First-principles data

ZnAlBO4 (I-4) by a calculation of effective masses (r²SCAN on HSE06's structure, without spin-orbit coupling) -> average hole effective mass 9.14 m_0, electron DOS mass 0.45 m_0, electron effective mass in the lightest direction 0.45 m_0, largest principal value of the conduction-band effective mass tensor 0.47 m_0, energy of the next band above the CBM at the same k-point, relative to the CBM 3.64 eV, hole DOS mass 26.95 m_0
Mg2CdAs2 (P3m1) by a calculation of effective masses (r²SCAN on HSE06's structure, without spin-orbit coupling) -> average hole effective mass 0.39 m_0, electron DOS mass 0.58 m_0, electron effective mass in the lightest direction 0.20 m_0, largest principal value of the conduction-band effective mass tensor 0.21 m_0, energy of the next band above the CBM at the same k-point, relative to the CBM 0.96 eV, hole DOS mass 1.05 m_0
tetragonal bismuth oxybromide by a calculation of effective masses (r²SCAN on HSE06+D3's structure, without spin-orbit coupling) -> average hole effective mass 1.04 m_0, electron DOS mass 0.42 m_0, electron effective mass in the lightest direction 0.28 m_0, largest principal value of the conduction-band effective mass tensor 0.97 m_0, energy of the next band above the CBM at the same k-point, relative to the CBM 0.49 eV, hole DOS mass 3.10 m_0
SbAsOS2 (P21/c) by r²SCAN, averaged at 300 K -> average hole effective mass 1.10 m_0
KCrThS4 (I4mm) by r²SCAN+rVV10, averaged at 300 K -> average hole effective mass 0.65 m_0
PbSnI4 (Pmm2) by r²SCAN, averaged at 300 K -> average hole effective mass 0.61 m_0
Rb2AgAuBr6 (C2/m) by r²SCAN+rVV10, averaged at 300 K -> average hole effective mass 0.53 m_0
Sr3SiO (Imma) by r²SCAN, averaged at 300 K -> average hole effective mass 0.22 m_0
Cs2AgGeCl5 (Ima2) by r²SCAN, averaged at 300 K -> average hole effective mass 3.47 m_0
Ca2CdWO6 (P21/c) by r²SCAN, averaged at 300 K -> average hole effective mass 4.88 m_0
Li5CdO3 (P21/m) by a calculation of effective masses (r²SCAN on HSE06's structure, without spin-orbit coupling) -> average hole effective mass 1.02 m_0, electron DOS mass 1.31 m_0, electron effective mass in the lightest direction 0.56 m_0, energy of the next band above the CBM at the same k-point, relative to the CBM 0.96 eV, hole DOS mass 5.34 m_0, lowest hole effective mass in any crystal direction 0.35 m_0
I-copper tungsten selenide by r²SCAN, averaged at 300 K -> average hole effective mass 1.10 m_0
Cd5In2Te8 (I-4m2) by r²SCAN+rVV10, averaged at 300 K -> average hole effective mass 0.65 m_0
MgIn2Te3I2 (P3m1) by r²SCAN+rVV10, averaged at 300 K -> average hole effective mass 0.61 m_0
VOBr2 (vanadium oxydibromide) (Immm) by r²SCAN+rVV10, averaged at 300 K -> average hole effective mass 1.96 m_0
LiI3 (R32) by r²SCAN+D4, averaged at 300 K -> average hole effective mass 1.17 m_0